Computed values

[r²SCAN+rVV10 with HSE06 band edges] Pbam PbZrO3(001) on F-43m TiCoSb(100): VBO (PbZrO3 relative to TiCoSb) = -1.73 eV, CBO (PbZrO3 relative to TiCoSb) = 0.408 eV
[r²SCAN+rVV10] TaCu3Po4 [P-43m]: magnetic moment = 0.00 Bohr magnetons per atom
[r²SCAN+rVV10] C13H14Cl2SiZr [P-1]: effective electron mass along a direction 16° from [010] = 4.5 m0, electron effective mass at 16° from the a axis = 5.2 m0, electron effective mass at 8° from the normal to the ab plane = 15 m0
[r2SCAN] Ag5S2F [Cm]: plasma frequency ωp = 0.74 eV, √⟨v_F²⟩ = 2.25 ×10⁵ m/s, product of electrical resistivity ρ and carrier mean free path λ = 226 ×10⁻¹⁶ Ω m², minimum unscreened plasma frequency = 0.68 eV, ωp,max = 0.81 eV, ρλ product along the best axis = 199 ×10⁻¹⁶ Ω m²